compound & space group & case & method & remark & result \\
\hline
Li2VO2F2 & Cm & - & r2SCAN+U & - & formation energy -2.84 eV/atom \\
tetragonal In$_{4}$Ti$_{2}$Mg & I4/mmm & - & DFT (r2SCAN) & - & resistivity times mean free path along worst axis 24.2 ×10⁻¹⁶ Ω m² \\
Cr2Ni5Ir2 & P-1 & - & DFT (r2SCAN) & - & sizes of spin moments (with spin-orbit coupling, Cr) 2.45 μB; sizes of spin moments (with spin-orbit coupling, Ir) 0.41 μB \\
orthorhombic PdCs$_{2}$H$_{3}$Cl & Amm2 & - & PET-MAD-S 1.6+D3(BJ) (machine-learned potential) & doubtful: it relaxed to a cell whose proportions differ from the given one's by over 8% & lowest optical phonon at the zone centre (negative if imaginary) 45.32 cm⁻¹ \\
tetragonal InCu$_{2}$Tm$_{2}$ & P4/mbm & - & DFT (r2SCAN) & - & plasma energy 4.1 eV; root mean square Fermi speed 0.40 ×10⁶ m/s; coupling weighted logarithmic mean phonon energy 10 meV; coupling weighted root mean square phonon energy 12 meV; lambda times mean square phonon energy 84 meV²; phonon energy below which half of lambda lies 10 meV \\
RhZn2In & I4/mmm & - & DFT (r2SCAN) & - & volume 15.4 Å³/atom \\
As2Se3 & C2/m & -1.5% uniaxial strain along [010] & rVV10 & without LO-TO splitting & highest zone-center phonon 230 cm-1 \\
Th6Mn23-type Yb6Fe23 & Fm-3m & - & DFT (r2SCAN) & - & colour CIELAB (L*) 77; colour CIELAB (a*) 2; colour CIELAB (b*) -1; colour CIELAB (C*) 2 \\
triclinic Mo$_{2}$NpK$_{3}$O$_{10}$ & P-1 & - & DFT (r2SCAN) & - & energy above hull 0.0 meV/atom; cohesive energy 5.43 eV/atom; density 4.15 g/cm³; formation energy with spin-orbit coupling -2.521 eV/atom \\
hexagonal Y$_{2}$MgN & P6$_{3}$/mmc & - & HSEsol & - & density of states within about 0.4 eV of the Fermi level 0.729 states/eV per atom \\
trigonal InGeS$_{3}$ & P-31m & - & r2SCAN+rVV10 and r2SCAN & - & electron Frohlich coupling 0.596; electron polaron binding 19 meV; electron polaron mass 0.22 m_e; hole Frohlich coupling 1.75; hole polaron binding 57 meV; hole polaron mass 2.1 m_e \\
monoclinic AlPt$_{3}$Hf & C2/m & - & DFT (r2SCAN) & - & quadrupole coupling size (Al) 2.65 MHz; highest NQR line (Al) 0.762 MHz \\